compound, symmetry, theory, remark, total magnetic moment [μB/formula unit]
cubic Ni₄CoGeO₈, F-43m, r²SCAN+U, -, 3.00
orthorhombic Be₃SiPS₂Br₃, I2₁2₁2₁, r²SCAN+rVV10, -, 0.00
tetragonal KLiPo, P4/nmm, r²SCAN+rVV10, -, 0.00
Ba2Ga6O11, Pnnm, PBE0, -, 0.00
triclinic NbSe₂Br₂, P-1, r²SCAN+rVV10, -, 0.00
monoclinic K₆Ni₂O₅, C2/m, PBE+U, -, 0.00
monoclinic H₄FeO₂Cl₂, C2/m, HSEsol, other calculations of this phase find no net moment, 4.00
triclinic IrP₂O₅, P1, r²SCAN+rVV10, -, 0.00